Computed values

discandium trisulfide (Sc2S3) (C2/m), temperature: 300 by Boltzmann equation in r2SCAN -> κl,avg (300 K, phonon BTE, r2SCAN) 4.64 W/m·K, lattice thermal conductivity along the least conductive direction at 300 K (r2SCAN) 2.24 W/m·K, κL,max/κL,min (r2SCAN, 300 K) 3.3, r2SCAN average phonon linewidth-to-frequency ratio at 300 K 1.6 %, relative coherence contribution to the lattice thermal conductivity at 300 K (BTE, r2SCAN) 5.18 %
delafossite LaCuO2, temperature: 300 by Boltzmann equation in r2SCAN -> κl,avg (300 K, phonon BTE, r2SCAN) 14.96 W/m·K, lowest directional κL at 300 K (r2SCAN, phonon BTE) 12.43 W/m·K, highest-to-lowest directional ratio of lattice thermal conductivity κl at 300 K obtained by solving the BTE with r2SCAN force constants 1.61, mean relative phonon linewidth at 300 K (BTE, r2SCAN) 2.57 %, relative coherence contribution to the lattice thermal conductivity at 300 K (BTE, r2SCAN) 0.99 %
chernovite-(Y) (yttrium orthoarsenate), temperature: 300 by Boltzmann equation in r2SCAN -> κl,avg (300 K, phonon BTE, r2SCAN) 13.28 W/m·K, lowest directional κL at 300 K (r2SCAN, phonon BTE) 11.09 W/m·K, highest-to-lowest directional ratio of lattice thermal conductivity κl at 300 K obtained by solving the BTE with r2SCAN force constants 1.59, mean relative phonon linewidth at 300 K (BTE, r2SCAN) 1.22 %, relative coherence contribution to the lattice thermal conductivity at 300 K (BTE, r2SCAN) 3.27 %
CdInPSe (R3m), temperature: 300, grain: 50 by Boltzmann equation in r2SCAN -> κl,avg (300 K, phonon BTE, r2SCAN) 10.68 W/m·K, lowest directional κL at 300 K (r2SCAN, phonon BTE) 9.89 W/m·K, highest-to-lowest directional ratio of lattice thermal conductivity κl at 300 K obtained by solving the BTE with r2SCAN force constants 1.12, mean relative phonon linewidth at 300 K (BTE, r2SCAN) 1.43 %, relative coherence contribution to the lattice thermal conductivity at 300 K (BTE, r2SCAN) 0.47 %, average lattice thermal conductivity at 300 K for a grain size of 50 nm (BTE, r2SCAN) 3.52 W/m·K
tungsten sulfide selenide (WSeS) (P-6m2), temperature: 300 by Boltzmann equation in r2SCAN+D4 -> κl,avg (300 K, phonon BTE, r2SCAN) 73.50 W/m·K, lowest directional κL at 300 K (r2SCAN, phonon BTE) 1.15 W/m·K, κ_lat anisotropy (most conductive over least conductive direction) at T = 300 K in r2SCAN with a dispersion correction 95.1, average frequency-normalised phonon broadening at 300 K from r2SCAN including dispersion interactions 0.2 %, relative coherence contribution to the lattice thermal conductivity at 300 K (BTE, r2SCAN) 0.00 %